First-principles data

According to PET-OMat-S (machine-learned potential), Ag7Al (Fm-3m) has a frequency of the lowest Γ-point optical mode (negative values denote imaginary frequencies) of 37.03 cm^-1. At the r2SCAN meta-GGA level, Y4GaAsS2 (P2/m) shows an occupied As 4s band center relative to the Fermi level of -11.01 eV, a 4p orbital population per As atom (occupied states) of 3.9, an occupied As 4p band center relative to the Fermi level of -2.89 eV, a 3p orbital population per S atom (occupied states) of 4.7 and an occupied S 3p band center relative to the Fermi level of -4.81 eV. According to r2SCAN meta-GGA, tin-119 Mössbauer spectra of Hf-In-Sn compound Hf₉InSn₂ (P4/mmm) has a Sn Mössbauer shift δ (w.r.t. CaSnO₃ or SnO₂) of 1.38 mm/s, a Mössbauer quadrupole splitting of tin of 0.03 mm/s, a principal component of the electric field gradient at the tin site of -0.42 ×10²¹ V/m² and an EFG asymmetry (Sn) of 0.00. At the r²SCAN with HSE06 band edges level, the Si_B defect in alpha-rhombohedral B (Wyckoff site 18h, x = 0.14, y = 0.86, z = 0.14) shows a number of unpaired electrons in the +1 charge state of 0.00, a number of unpaired electrons in the 0 charge state of 1 and a number of unpaired electrons in the -1 charge state of 0.00.